Task: estimate the r²SCAN+rVV10 result for RhNi₇ (space group Fm3̄m, no. 225).
Answer: unit cell volume (Z = 4) 349.9 Å³ and volume per atom 10.93 Å³

Q: What does r2SCAN give for AuZn₃ (space group P6₃/mmc, no. 194)?
A: The cell volume is 118.6 Å³, the number of formula units Z is 2 and the volume per atom is 14.82 Å³.

Q: What does PBEsol give for B2 ruthenium monoaluminide?
A: The volume of the conventional unit cell is 26.51 Å³, the number of formula units Z is 1 and the volume per atom is 13.26 Å³.

Q: What does MACE-MPA-0 (machine-learned potential) give for Ni₂AlSb (space group P4mm, no. 99)?
A: The cell volume is 59.98 Å³ and the number of formula units Z is 1.

Task: estimate the r2SCAN result for Sr2Ge3Se8 (space group C2/m).
Answer: unit-cell volume (Z = 2) 703.2 Å³ and volume per atom 27.05 Å³

Task: estimate the LAK result for PdAuZn (space group I4mm).
Answer: unit cell volume (Z = 2) 98.89 Å³

Q: What does r2SCAN give for NaLiSnF₆ (space group P312, no. 149)?
A: The unit cell volume (9 atoms) is 108.4 Å³.

Q: What does HSE06+D3 give for Cd₂SnS₄ (space group I4̄2m, no. 121)?
A: The unit cell volume (Z = 2) is 353.4 Å³.

Q: What does PBEsol+D3 give for cubic lanthanum aluminium oxide (space group Pm3̄m, no. 221)?
A: The unit cell volume is 53.34 Å³, the number of atoms in the cell is 5 and the volume per atom is 10.67 Å³.

Q: What does SCAN give for YAlCO (space group P6₃mc, no. 186)?
A: The unit-cell volume (8 atoms) is 106.5 Å³.

Q: What does r2SCAN give for antiperovskite Ba3SnO (space group Pm-3m)?
A: The cell volume V (Z = 1) is 163.4 Å³.

Q: What does PBE give for dipotassium telluride (space group Fm3̄m, no. 225)?
A: The unit-cell volume (12 atoms) is 559.2 Å³.

Q: What does PBE give for gallium(III) phosphate (space group Pc, no. 7)?
A: The unit cell volume is 184.6 Å³ and the number of formula units Z is 2.

Task: estimate the MACE-MPA-0 (machine-learned potential) result for α-scandium.
Answer: unit cell volume (2 atoms) 48.63 Å³

Q: What does r²SCAN+rVV10 give for RbLiHg₂Cl₆ (space group R3̄, no. 148)?
A: The cell volume V (hexagonal axes, 30 atoms) is 881.7 Å³.

Task: estimate the r²SCAN+rVV10 result for Na₄SnGeBr₂Cl₆ (space group Cm, no. 8).
Answer: unit cell volume 735.8 Å³ and number of formula units Z 2

Q: What does PET-MAD-S 1.6 (machine-learned potential) give for GaAl₄P₂As₃ (space group I4̄m2, no. 119)?
A: The cell volume is 437.6 Å³ and the number of atoms in the cell is 20.

Task: estimate the PBE result for Li₅Cu₂C₁₂ (space group P3̄m1, no. 164).
Answer: conventional cell volume (19 atoms) 204.4 Å³

Q: What does rVV10 give for Ge₄F₄IBr₃ (space group Cm, no. 8)?
A: The unit-cell volume is 551.1 Å³ and the number of formula units Z is 2.

Q: What does PET-OMat-S (machine-learned potential) give for HfTi₂N₃ (space group I4/mmm, no. 139)?
A: The unit-cell volume (12 atoms) is 125.3 Å³.

Task: estimate the WC result for LiTaSe₂ (space group P6̄m2, no. 187).
Answer: unit cell volume (Z = 1) 73.28 Å³

Task: estimate the HSE06 result for Ca₃Hg₂As₄ (space group C2/m, no. 12).
Answer: cell volume V (Z = 2) 435.0 Å³

Q: What does r²SCANh give for Li2Cr2B4O9(OH)3 (space group P1)?
A: The conventional cell volume is 166.5 Å³ and the number of formula units Z is 1.

Task: estimate the r2SCAN result for Rb₂LaAtO₆ (space group R3̄m, no. 166).
Answer: volume of the unit cell (hexagonal axes) 1139 Å³ and number of atoms in the cell 60

Task: estimate the MACE-MPA-0 (machine-learned potential) result for Hg₃ZnS₂Se₂ (space group Cm, no. 8).
Answer: volume of the conventional unit cell 434.5 Å³, number of formula units Z 2 and volume per atom 27.16 Å³

Q: What does PBE give for B1-molybdenum mononitride?
A: The cell volume is 81.60 Å³ and the number of formula units Z is 4.

Q: What does r2SCAN give for Zn₂Ge₂PAs₃ (space group C2, no. 5)?
A: The conventional cell volume is 699.3 Å³ and the number of formula units Z is 4.

Q: What does EAM (force field) give for TiAuAl (space group F4̄3m, no. 216)?
A: The conventional cell volume (Z = 4) is 249.0 Å³.

Q: What does PBE+D3(BJ) give for VSnSe4 (space group P3m1)?
A: The conventional cell volume is 135.7 Å³, the number of formula units Z is 1 and the volume per atom is 22.61 Å³.

Q: What does PBEsol give for DyFeNi₄ (space group P6̄m2, no. 187)?
A: The conventional cell volume is 78.87 Å³, the number of formula units Z is 1 and the volume per atom is 13.14 Å³.

Q: What does r2SCAN give for Sr₄Ga₆O₁₂Te (space group I4̄3m, no. 217)?
A: The cell volume (46 atoms) is 889.6 Å³ and the volume per atom is 19.34 Å³.

Task: estimate the LDA result for YHfC₂ (space group R3̄m, no. 166).
Answer: unit-cell volume (hexagonal axes) 162.3 Å³ and number of atoms in the cell 12